| Compound | Space group | Method | Result |
|---|---|---|---|
| trigonal AcC₉ | P3̄m1 | r²SCAN+D4 | magnetic moment per atom 0.0 μ_B/atom |
| cubic BaMnO₆SrV | F4̄3m | AM05 | density of states within about 0.2 eV of the Fermi energy 0.231 states/eV per atom; near-EF spin polarization -48.13 %; largest single-site spin moment (m_max) 2.275 μ_B |
| rhombohedral Co₃Ni₅Sc₂ | R3̄m | r2SCAN | volumetric mass density 7.24 g cm⁻³; decomposition energy ΔEd (compound minus competing phases) 54 meV/atom; atomisation energy per atom 4.80 eV atom⁻¹; DOS at EF 0.75 per eV per atom |
| trigonal CoF₆MgZn | P3̄1c | r²SCAN+U | E above hull 34 meV/atom; volumetric mass density 4.35 g cm⁻³ |